r²SCAN run on hexagonal PrPtSb (space group P6_3mc, hexagonal) finished: unscreened Drude plasma frequency ħω_p = 2.30 eV, lowest principal unscreened plasma frequency = 1.64 eV, lowest volume plasmon energy E_p = 13.62 eV, solar-weighted absorptance of an optically thick sample = 51 %, T_lum (film thickness 10 nm) = 30 %, width of the photon-energy range with hyperbolic dispersion = 0.00 eV
r2SCAN + SOC run on tetragonal Sc2MoO6 (space group P4_2/mnm, tetragonal), electrons finished: S (900 K, doping 1e+18 cm⁻³) = -822 μV K⁻¹, S (900 K, doping 1e+19 cm⁻³) = -624 μV K⁻¹, S (900 K, doping 1e+20 cm⁻³) = -426 μV K⁻¹, S (900 K, doping 1e+21 cm⁻³) = -233 μV K⁻¹
r2SCAN with HSE06 band edges run on crystalline HfLu on amorphous ZrO2 with 4.5 O/nm² between them (remark: a learned potential made the glass; doubtful) finished: p-SBH = 4.39 eV
r2SCAN+rVV10 run on monoclinic CoPtGa2Te6 (space group P2/m, monoclinic) finished: mass per unit volume = 7.34 g/cm^3, decomposition energy ΔE_d (compound minus competing phases) = 21 meV per atom, crystal binding energy relative to isolated atoms = 3.56 eV atom⁻¹, electronic DOS g(E_F) = 0.21 per eV per atom
r²SCAN run on orthorhombic SrScAsH2 (space group Cmcm, orthorhombic), calculated at 600 K finished: third-order anharmonic force in classically sampled thermal configurations as a percent of the harmonic force = 26, percent 4-phonon contribution to τ⁻¹ of heat-carrying phonons = 14, wave-like tunneling share of κ_L in percent = 5
r²SCAN run on rhombohedral LaNdCo2 (space group R3m, rhombohedral) finished: bulk elastic modulus = 43 GPa
HSE run on rhombohedral InCrF6 (space group R-3, rhombohedral), (01-12) face, F-terminated, with 2 F beneath, from the bulk band edges finished: conduction band minimum below the vacuum level = 5.06 eV
r2SCAN with HSE06 band edges run on orthorhombic ZnInAlO4 (space group Cmcm, orthorhombic), V_Zn finished: zero-phonon energy for electron capture at a centre of charge -1 = 1.40 eV, relaxation energy for electron capture in charge state -1 = 1.09 eV, mean phonon energy ħω for electron capture at q = -1 = 61 meV, Huang–Rhys factor S (lower bound, electron capture, q = -1) = 17.8, classical electron capture barrier for charge state -1 = 0.02 eV
HSE run on tetragonal RbMg2TlBi2 (space group P4mm, tetragonal) finished: calculated direct band gap = 1.15 eV, calculated band gap including spin-orbit coupling = 0.00 eV
r2SCAN+rVV10 run on rhombohedral Ti3TaSe8 (space group R-3m, rhombohedral) finished: Drude plasma energy ħΩ_p = 2.73 eV, √⟨v_F²⟩ = 3.96 ×10⁵ m/s, resistivity–mean free path product (ρλ) = 27.7 ×10⁻¹⁶ Ω m², smallest principal plasma frequency = 1.09 eV, maximum plasma energy ħω_p = 3.25 eV, ρ × λ (best axis) = 19.8 ×10⁻¹⁶ Ω m²
r²SCAN run on MnCoPt2 (space group P4/mmm) finished: occupation n_3d per Mn atom = 5.5, mean energy of the filled manganese 3d states measured from the Fermi level = -2.85 eV, occupation n_3d per Co atom = 7.6, mean energy of the filled cobalt 3d states measured from the Fermi level = -2.69 eV, occupation n_5d per Pt atom = 9.1, mean energy of the filled platinum 5d states measured from the Fermi level = -3.66 eV
r2SCAN+rVV10 run on C15H11NO (space group P-1) finished: stiffness coefficient c44 = 5.1 GPa, stiffness coefficient c55 = 4.0 GPa, stiffness coefficient c66 = 4.5 GPa, stiffness coefficient c14 = 0.0 GPa, stiffness coefficient c15 = 0.4 GPa, stiffness coefficient c16 = 0.4 GPa